compound  space group  method  unit-cell volume [Å³]  number of atoms in the cell
Cl1 I1 O2 Pb1 Sr1 Zn1  Cm  MACE-MPA-0 (machine-learned potential)  341.9  14